Mg₄S₂SeTe (P4̄m2) was studied in DFT (PBEsol), where its unit-cell volume (8 atoms) equals 206.6 Å³.
the magnesium mercury sulfide Mg₃HgS₄ (Cmmm) was studied in r2SCAN meta-GGA, where its volume of the conventional unit cell equals 298.6 Å³ and its number of formula units Z equals 2.
Within DFT (PBEsol), the Ca-Cu-Pd-Au compound Ca₆Cu₂PdAu₃ (Cmmm) is found to have a cell volume V of 527.3 Å³ and a number of atoms in the cell of 24.
Within BEEF-vdW, the iron gallium oxide Fe₂Ga₂O₅ (P3̄m1) is found to have a cell volume (9 atoms) of 106.2 Å³.
Li2Si2O5 (Pbcm) was studied in r2SCAN meta-GGA, where its volume of the unit cell (36 atoms) equals 418.0 Å³ and its volume per atom equals 11.61 Å³.
Within SevenNet-0 (machine-learned potential), the Y-Pd-Au compound YPdAu₄ (F4̄3m) is found to have a conventional cell volume of 474.3 Å³ and a number of formula units Z of 4.
the W-Co compound WCo₃ (P6̄m2) was studied in r2SCAN meta-GGA, where its unit-cell volume equals 49.04 Å³ and its number of atoms in the cell equals 4.
Within HSE06 hybrid DFT, InAl₂BP₄ (Amm2) is found to have a unit-cell volume of 308.7 Å³ and a number of formula units Z of 2.
Within r2SCAN meta-GGA, the potassium sodium bromide K₂Na₃Br₅ (C2/m) is found to have a unit cell volume of 613.1 Å³, a number of atoms in the cell of 20 and a volume per atom of 30.65 Å³.
BeCd₂SeTe₂ (P3m1) was studied in DFT (PBEsol), where its conventional cell volume (Z = 1) equals 169.6 Å³.
H₄AsF (P6₃mc) was studied in DFT-LDA, where its unit cell volume equals 229.7 Å³, its number of atoms in the cell equals 12 and its volume per atom equals 19.14 Å³.
perovskite Ti₃AlC was studied in rSCAN, where its volume of the conventional unit cell (5 atoms) equals 72.20 Å³ and its volume per atom equals 14.44 Å³.
the hafnium scandium gallium antimonide HfSc₃Ga₄Sb₄ (I4mm) was studied in r²SCAN-L, where its unit-cell volume (24 atoms) equals 529.0 Å³.
the sodium tantalum niobium oxide Na₂TaNbO₆ (R3̄) was studied in DFT (PBEsol), where its volume of the unit cell (hexagonal axes) equals 355.6 Å³ and its number of atoms in the cell equals 30.
monoclinic NaSbS₂ was studied in DFT-LDA, where its unit cell volume equals 351.5 Å³, its number of atoms in the cell equals 16 and its volume per atom equals 21.97 Å³.
Within DFT (PBE), the scandium copper phosphide ScCuP₂ (P4/nmm) is found to have a cell volume V (8 atoms) of 121.0 Å³.
Within DFT (PBEsol), the lead cadmium tin sulfide PbCdSnS₃ (P3m1) is found to have a unit-cell volume of 138.0 Å³ and a number of atoms in the cell of 6.
Within r²SCAN+D4, Al₄SbAs₃ (Amm2) is found to have a unit cell volume (16 atoms) of 387.6 Å³.
the platinum scandium oxide Pt₂Sc₂O₇ (Fd3̄m) was studied in r2SCAN meta-GGA, where its cell volume (Z = 8) equals 958.3 Å³.
the lithium lanthanum silver phosphide LiLaAg₂P₂ (P3̄m1) was studied in HSE06 hybrid DFT, where its unit cell volume equals 112.6 Å³, its number of atoms in the cell equals 6 and its volume per atom equals 18.77 Å³.
Within DFT-LDA, the Mg-Zn compound Mg₅Zn (P6̄2m) is found to have a unit cell volume (Z = 1) of 118.6 Å³.
Within r2SCAN meta-GGA, the beryllium magnesium oxide BeMgO₂ (I4̄2d) is found to have a unit cell volume (16 atoms) of 144.6 Å³.
the Rb-Au-Bi compound Rb₅AuBi₂ (P6₃/mmc) was studied in r²SCAN+rVV10, where its volume of the unit cell (16 atoms) equals 717.6 Å³.
Within r2SCAN meta-GGA, the Mg-Mn-Ni-Al compound MgMnNiAl (F4̄3m) is found to have a unit-cell volume (Z = 4) of 224.2 Å³.